DFT results

DFT (r2SCAN) run on NaNd(SO₄)₂ [P1̄, no. 2], T = 300 K finished: lattice contribution to the thermal conductivity parallel to a = 1.7 W m-1 K-1, b-axis lattice thermal conductivity = 1.5 W m-1 K-1, κ_lat (c axis) = 1.4 W m-1 K-1
DFT (r2SCAN) run on SrCa₄P₈ [C2/m, no. 12], T = 300 K finished: lattice contribution to the thermal conductivity parallel to a = 4.3 W m-1 K-1, b-axis lattice thermal conductivity = 3.6 W m-1 K-1, κ_lat (c axis) = 5.1 W m-1 K-1
DFT (r2SCAN) run on LaCu3S3 [R-3], at 300 K finished: lattice thermal conductivity = 1.4 W m-1 K-1, isotopically pure lattice thermal conductivity = 1.4 W m-1 K-1, phonon thermal conductivity for a grain size of 100 nm = 1.1 W m-1 K-1, thermal diffusivity α (lattice only) = 0.68 mm²/s, C_V per unit volume = 2.06 MJ/(m³ K), heat-capacity-weighted relative anharmonic linewidth (% of phonon frequency) = 5.1
DFT (r2SCAN) run on Mg₂SnSiP₄ [I4̄, no. 82], T = 600 K finished: lattice thermal conductivity = 7.7 W m-1 K-1, isotopically pure lattice thermal conductivity = 7.8 W m-1 K-1, phonon thermal conductivity for a grain size of 100 nm = 4.2 W m-1 K-1, thermal diffusivity α (lattice only) = 4.4 mm²/s, C_V per unit volume = 1.74 MJ/(m³ K), heat-capacity-weighted relative anharmonic linewidth (% of phonon frequency) = 1.5
r2SCAN+U run on MnAs2O6 [P-31m], at 600 K finished: lattice contribution to the thermal conductivity parallel to a = 8.6 W m-1 K-1, b-axis lattice thermal conductivity = 8.6 W m-1 K-1, κ_lat (c axis) = 3.3 W m-1 K-1
r2SCAN+U run on FePtSbO₆ [P3̄1c, no. 163], T = 300 K finished: lattice thermal conductivity = 14 W m-1 K-1, isotopically pure lattice thermal conductivity = 14 W m-1 K-1, phonon thermal conductivity for a grain size of 100 nm = 8.3 W m-1 K-1, thermal diffusivity α (lattice only) = 5.0 mm²/s, C_V per unit volume = 2.75 MJ/(m³ K), heat-capacity-weighted relative anharmonic linewidth (% of phonon frequency) = 0.80
DFT (r2SCAN) run on Li₄Ta₃NbO₁₂ [R3, no. 146], T = 300 K finished: lattice contribution to the thermal conductivity parallel to a = 4.3 W m-1 K-1, b-axis lattice thermal conductivity = 4.3 W m-1 K-1, κ_lat (c axis) = 5.2 W m-1 K-1
r2SCAN+rVV10 run on MnAsS₄ [C2/m, no. 12], T = 300 K (remark: metallic, and in good metals electrons carry most of the heat; the lattice part leaves out scattering by electrons, so may be too high) finished: lattice thermal conductivity = 15 W m-1 K-1, isotopically pure lattice thermal conductivity = 15 W m-1 K-1, phonon thermal conductivity for a grain size of 100 nm = 9.0 W m-1 K-1, thermal diffusivity α (lattice only) = 8.0 mm²/s, C_V per unit volume = 1.92 MJ/(m³ K), heat-capacity-weighted relative anharmonic linewidth (% of phonon frequency) = 0.92
DFT (r2SCAN) run on B4 magnesium oxide, T = 300 K finished: lattice contribution to the thermal conductivity parallel to a = 100 W m-1 K-1, b-axis lattice thermal conductivity = 100 W m-1 K-1, κ_lat (c axis) = 130 W m-1 K-1 [experiment: MgO (Fm-3m): thermal conductivity = 40 W/(m K) (ceramic, 298 K, approximate typical value, dense, fine-grained); MgO (cubic, Fm-3m): thermal conductivity = 36 W/(m K)]
r2SCAN+U run on La₂MnO₆ [C2/c, no. 15], T = 600 K finished: lattice contribution to the thermal conductivity parallel to a = 1.3 W m-1 K-1, b-axis lattice thermal conductivity = 1.8 W m-1 K-1, κ_lat (c axis) = 2.0 W m-1 K-1
DFT (r2SCAN) run on Sr₄Cu₂WMoO₁₂ [P4/m, no. 83], T = 300 K finished: lattice contribution to the thermal conductivity parallel to a = 2.5 W m-1 K-1, b-axis lattice thermal conductivity = 2.5 W m-1 K-1, κ_lat (c axis) = 1.9 W m-1 K-1
DFT (r2SCAN) run on AgAuP₃ [C2/m, no. 12], T = 300 K finished: lattice contribution to the thermal conductivity parallel to a = 3.7 W m-1 K-1, b-axis lattice thermal conductivity = 1.8 W m-1 K-1, κ_lat (c axis) = 3.1 W m-1 K-1
DFT (r2SCAN) run on Pd21Ge8 [I41/a], at 300 K (remark: metallic, and in good metals electrons carry most of the heat; the lattice part leaves out scattering by electrons, so may be too high) finished: lattice contribution to the thermal conductivity parallel to a = 0.85 W m-1 K-1, b-axis lattice thermal conductivity = 0.85 W m-1 K-1, κ_lat (c axis) = 0.80 W m-1 K-1
DFT (r2SCAN) run on strontium orthotellurate [P2₁/c, no. 14], T = 300 K finished: lattice contribution to the thermal conductivity parallel to a = 1.9 W m-1 K-1, b-axis lattice thermal conductivity = 2.0 W m-1 K-1, κ_lat (c axis) = 2.1 W m-1 K-1
DFT (r2SCAN) run on SrGaTaO₅ [C2/c, no. 15], T = 300 K finished: lattice thermal conductivity = 4.0 W m-1 K-1, isotopically pure lattice thermal conductivity = 4.0 W m-1 K-1, phonon thermal conductivity for a grain size of 100 nm = 3.0 W m-1 K-1, thermal diffusivity α (lattice only) = 1.7 mm²/s, C_V per unit volume = 2.34 MJ/(m³ K), heat-capacity-weighted relative anharmonic linewidth (% of phonon frequency) = 2.6
r2SCAN+U run on AgCrO₂F₂ [P2₁/m, no. 11], T = 300 K finished: lattice contribution to the thermal conductivity parallel to a = 1.5 W m-1 K-1, b-axis lattice thermal conductivity = 2.8 W m-1 K-1, κ_lat (c axis) = 2.0 W m-1 K-1
DFT (r2SCAN) run on YAgSeS [Cmm2, no. 35], T = 300 K finished: lattice contribution to the thermal conductivity parallel to a = 1.7 W m-1 K-1, b-axis lattice thermal conductivity = 1.6 W m-1 K-1, κ_lat (c axis) = 1.6 W m-1 K-1
r2SCAN+U run on BaCaVO(PO₄)₂ [P2₁/c, no. 14], T = 300 K finished: lattice thermal conductivity = 1.4 W m-1 K-1, isotopically pure lattice thermal conductivity = 1.4 W m-1 K-1, phonon thermal conductivity for a grain size of 100 nm = 1.2 W m-1 K-1, thermal diffusivity α (lattice only) = 0.62 mm²/s, C_V per unit volume = 2.17 MJ/(m³ K), heat-capacity-weighted relative anharmonic linewidth (% of phonon frequency) = 2.7
r2SCAN+rVV10 run on spinel Ho₂MgSe₄, T = 600 K finished: lattice thermal conductivity = 2.4 W m-1 K-1, isotopically pure lattice thermal conductivity = 2.4 W m-1 K-1, phonon thermal conductivity for a grain size of 100 nm = 1.5 W m-1 K-1, thermal diffusivity α (lattice only) = 1.6 mm²/s, C_V per unit volume = 1.50 MJ/(m³ K), heat-capacity-weighted relative anharmonic linewidth (% of phonon frequency) = 3.2
r2SCAN+rVV10 run on BaSr₂S₃ [Immm, no. 71], T = 600 K finished: lattice thermal conductivity = 2.9 W m-1 K-1, isotopically pure lattice thermal conductivity = 2.9 W m-1 K-1, phonon thermal conductivity for a grain size of 100 nm = 2.0 W m-1 K-1, thermal diffusivity α (lattice only) = 2.0 mm²/s, C_V per unit volume = 1.41 MJ/(m³ K), heat-capacity-weighted relative anharmonic linewidth (% of phonon frequency) = 3.6
DFT (r2SCAN) run on L21 Co₂FeAl, T = 600 K (remark: metallic, and in good metals electrons carry most of the heat; by PBEsol, their part is 140 W/(m K) at 300 K; the lattice part leaves out scattering by electrons, so may be too high) finished: lattice thermal conductivity = 23 W m-1 K-1, isotopically pure lattice thermal conductivity = 23 W m-1 K-1, phonon thermal conductivity for a grain size of 100 nm = 17 W m-1 K-1, thermal diffusivity α (lattice only) = 6.5 mm²/s, C_V per unit volume = 3.54 MJ/(m³ K), heat-capacity-weighted relative anharmonic linewidth (% of phonon frequency) = 0.81
DFT (r2SCAN) run on La3CuGeS7 [P63], at 300 K finished: lattice contribution to the thermal conductivity parallel to a = 2.2 W m-1 K-1, b-axis lattice thermal conductivity = 2.2 W m-1 K-1, κ_lat (c axis) = 3.0 W m-1 K-1
r2SCAN+rVV10 run on Al₂Si₄O₁₀(O₂) [P1̄, no. 2], T = 300 K finished: lattice thermal conductivity = 20 W m-1 K-1, isotopically pure lattice thermal conductivity = 20 W m-1 K-1, phonon thermal conductivity for a grain size of 100 nm = 13 W m-1 K-1, thermal diffusivity α (lattice only) = 9.4 mm²/s, C_V per unit volume = 2.09 MJ/(m³ K), heat-capacity-weighted relative anharmonic linewidth (% of phonon frequency) = 0.99
DFT (r2SCAN) run on Ca₂AlSbO₆ [P2₁/c, no. 14], T = 600 K finished: lattice thermal conductivity = 4.1 W m-1 K-1, isotopically pure lattice thermal conductivity = 4.1 W m-1 K-1, phonon thermal conductivity for a grain size of 100 nm = 3.4 W m-1 K-1, thermal diffusivity α (lattice only) = 1.2 mm²/s, C_V per unit volume = 3.47 MJ/(m³ K), heat-capacity-weighted relative anharmonic linewidth (% of phonon frequency) = 3.9